{"formula": "BN", "sg": "F-43m", "xc": "DFT-PBEsol", "conventional cell volume [Å³]": 46.95, "number of atoms in the cell": 8}
{"formula": "tetragonal Nb5Te4", "sg": "I4/m", "xc": "DFT-PBEsol", "conventional cell volume [Å³]": 385.1, "number of formula units Z": 2}